Calculated properties

Crystal, Space group, System, lab value, Method, Remark, Result
chalcopyrite silver aluminum telluride, -, -, -, r2SCAN+rVV10, -, EFG Vzz (Te) -19.5 ×10²¹ V/m²; Te quadrupolar asymmetry parameter ηQ 0.82
Ti2Ga, Cmcm, "Zr substituting for Ti (next to 4 Ga and 8 Ti), 1 in 24", -, HSE06, -, density of states within about 0.4 eV of the Fermi energy 0.587 states/eV per atom
C4H18N2O9P2Zn, "P-1, #2", -, -, r2SCAN+rVV10, -, EFG Vzz (Zn) -2.12 ×10²¹ V/m²; Zn quadrupolar asymmetry parameter ηQ 0.36; magnitude of the Zn quadrupole coupling constant 6.26 MHz; highest ν_NQR(Zn) 1.83 MHz
Ca2(Se2O5)(SeO3), "P-1, #2", "S_O defect, Wyckoff position 2i (0.25, 0.07, 0.96)", -, r2SCAN with HSE06 band edges, further charges may be stable, "ZPL energy for electron capture by the +2 charge state 3.23 eV; structural relaxation energy after a defect of charge +2 captures an electron 1.96 eV; average phonon energy ⟨ħω⟩ for electron trapping at a defect of charge +2 32 meV; Huang–Rhys factor S (lower bound, electron capture, q = +2) 61.0; classical CC-diagram barrier to nonradiative electron trapping by a defect of charge +2 0.20 eV; Eem (radiative e⁻ capture, initial charge +2) 1.27 eV"
YMn4Ga4Al4, "I4/mmm, #139", -, -, r²SCAN, -, shear modulus 69.6 GPa; Young's modulus of elasticity 163 GPa; Poisson ratio (ν) 0.17; density 5.70 g cm⁻³; incompressibility K 80.2 GPa; universal anisotropic index 0.13
IrTaO4, I41md, "neutral Ir vacancy, Ir-rich", -, r²SCAN, -, E_f (unrelaxed) 2.79 eV
AgOF2, "C2, #5", -, -, r2SCAN+rVV10, -, centroid of the Ag-projected phonon DOS 141 cm^-1; centroid of the O-projected phonon DOS 347 cm^-1; centroid of the F-projected phonon DOS 271 cm^-1
Y2C electride, R-3m, +4.5% shear strain between [11-20] and [1-100], -, LDA, -, density of states within about 0.2 eV of the Fermi energy 0.937 states/eV per atom; mean Fermi speed 2.241 10⁵ m/s
LaCeAl2O6, "P4/mmm, #123", -, -, HSE06, -, magnitude of the largest Ce magnetic moment within atomic spheres 0.97 μB
monoclinic hafnium oxide, -, C_O–F_O complex, -, HSE06, C_O–F_O(+7) has rearranged away from the named sites; C_O–F_O(+7) may not be converged, metastable charge-state transition level (+7/+6) referenced to the VBM 2.56 eV; metastable charge-state transition level (+7/+6) under the CBM 3.12 eV
C4H11GaN2S2, P21/c, -, -, r2SCAN+rVV10, -, ΔE_hull 96 meV/atom; crystal binding energy relative to isolated atoms 4.04 eV per atom; density 1.89 g cm⁻³
K3SbO3, "P2_13, #198", -, -, r²SCAN, -, average on-site force constant of K 43 N/m; average on-site force constant of Sb 410 N/m; average on-site force constant of O 151 N/m
zirconium diselenide, "P6_3mc, #186", "2D sheet, 3 ML", -, PET-OMAD-S+D3(BJ) (machine-learned potential), -, cleaving energy 0.74 J/m²
Tl2AgU2Se6, "C2/m, #12", -, -, r2SCAN+rVV10, -, ΔHf -0.98 eV per atom
Sr3Pd6Al2, "Im-3m, #229", -, -, r²SCAN, -, ΔHf -0.72 eV per atom
Ba5Sb2P2, Cc, -, -, PET-OMAD-S (machine-learned potential), -, ΔHf -1.02 eV per atom
zinc tetrafluoroborate, "C2/m, #12", -, -, r2SCAN and r2SCAN+rVV10, -, high-frequency dielectric constant ε∞ 1.92; ionic permittivity 4.11; refractive index n 1.39; linear birefringence 0.068; sub-gap reflectivity R 0.026; electronic dipole polarizability 6.96 Å³ per formula unit
Fe4B3, "C2/c, #15", +3% shear deformation between [001] and [010], -, PBEsol, -, net magnetic moment μ 0.88 μB per atom
UAsTe, "P4/nmm, #129", -, "UAsTe (UGeTe type, I4/mmm): band gap = 0 eV (metallic, no gap)", HSE06, -, computed E_gap 0.00 eV
K2P3, "Fddd, #70", -, -, r2SCAN+rVV10, -, average electron effective mass 0.97 m_0
chalcopyrite CdSnP2, I-42d, -, -, r2SCAN+rVV10, -, net magnetic moment μ 0.00 μB per atom
La2Rh3, "Fdd2, #43", -, -, r²SCAN, -, imaginary dielectric function ε2 (interband only) at 3 eV 17; imaginary dielectric function ε2 (interband only) at 5 eV 7.8
Ag3SbI2F6, "C2/m, #12", -, -, r²SCAN, -, I 5p orbital occupancy per atom 5.3; occupied I 5p band center relative to the valence band maximum -2.17 eV; F 2p orbital occupancy per atom 5.6; occupied F 2p band center relative to the valence band maximum -4.89 eV
Li3Mg2SbO6, "C2/m, #12", -, -, r²SCAN, -, ΔE_hull 9 meV/atom; crystal binding energy relative to isolated atoms 4.67 eV per atom; density 4.20 g cm⁻³; formation energy per atom including spin-orbit coupling -2.355 eV per atom